Computed values

Task: estimate the r²SCAN result for monoclinic Pd3Cu2Au8 (No. 10).
Answer: unscreened free-carrier plasma energy ħω_p 5.30 eV, lowest unscreened intraband plasma energy over electric-field directions 4.98 eV, −ε′/ε″ (633 nm) 0.56, solar absorptance αs (opaque) 32 %, daylight transmittance of a 10 nm film 31 % and spectral width of the indefinite-permittivity range 0.00 eV